At the r2SCAN level, Ta$_6$VW in I4/mmm shows a 5d-projected local density of states at the Fermi level per eV per tantalum atom of 0.77, a 3d-projected local density of states at the Fermi level per eV per vanadium atom of 0.86 and a 5d-projected local density of states at the Fermi level per eV per tungsten atom of 0.51.